First-principles data

MgBi2 in I4/mmm was studied in r2SCAN+rVV10, where its energy above hull equals 142 meV/atom, its cohesive energy equals 2.33 eV/atom, its states at Fermi level equals 0.42 per eV per atom, its unenhanced Sommerfeld coefficient equals 2.97 mJ/(mol K²), its density equals 8.56 g/cm³ and its formation energy with spin-orbit coupling equals -0.024 eV/atom. Sc6HfAl in P4/mmm was studied in r2SCAN, where its energy above hull equals 112 meV/atom, its cohesive energy equals 4.30 eV/atom, its states at Fermi level equals 1.01 per eV per atom, its unenhanced Sommerfeld coefficient equals 19.12 mJ/(mol K²), its density equals 4.26 g/cm³ and its formation energy with spin-orbit coupling equals -0.040 eV/atom. Within r2SCAN, Ti2FeRu2Rh3B2 in Pbam is found to have an energy above hull of 20 meV/atom, a cohesive energy of 6.16 eV/atom, a states at Fermi level of 0.29 per eV per atom, an unenhanced Sommerfeld coefficient of 6.8 mJ/(mol K²) and a density of 9.11 g/cm³. Nb4SnB2As in P-6m2 was studied in r2SCAN, where its energy above hull equals 42 meV/atom, its cohesive energy equals 6.17 eV/atom, its states at Fermi level equals 0.36 per eV per atom, its unenhanced Sommerfeld coefficient equals 6.80 mJ/(mol K²), its density equals 7.76 g/cm³ and its formation energy with spin-orbit coupling equals -0.646 eV/atom. the Mg-Rh-In compound MgRh5In4 in P4/mmm was studied in r2SCAN, where its energy above hull equals 30 meV/atom, its cohesive energy equals 4.40 eV/atom, its states at Fermi level equals 0.24 per eV per atom, its unenhanced Sommerfeld coefficient equals 5.6 mJ/(mol K²) and its density equals 10.28 g/cm³. TiTa3Nb3 in P21/m was studied in r2SCAN, where its energy above hull equals 29 meV/atom, its cohesive energy equals 6.81 eV/atom, its states at Fermi level equals 1.46 per eV per atom, its unenhanced Sommerfeld coefficient equals 24.01 mJ/(mol K²), its density equals 11.53 g/cm³ and its formation energy with spin-orbit coupling equals 0.021 eV/atom. the Y-Rh compound Y3Rh4 in R-3 was studied in r2SCAN, where its energy above hull equals 80 meV/atom, its cohesive energy equals 5.63 eV/atom, its states at Fermi level equals 0.54 per eV per atom, its unenhanced Sommerfeld coefficient equals 8.89 mJ/(mol K²) and its density equals 8.54 g/cm³. the Y-Cu-In compound Y3Cu2In3 in P-62m was studied in r2SCAN, where its energy above hull equals 49 meV/atom, its cohesive energy equals 3.90 eV/atom, its states at Fermi level equals 0.52 per eV per atom, its unenhanced Sommerfeld coefficient equals 9.92 mJ/(mol K²) and its density equals 6.70 g/cm³.